{"formula": "TbCmV2O8", "sg": "I-4m2", "xc": "r²SCAN", "remark": "4f levels left out", "E above hull [meV atom⁻¹]": 4, "density [g cm⁻³]": 6.36, "M_tot (excl. 4f) [μB per formula unit]": 7}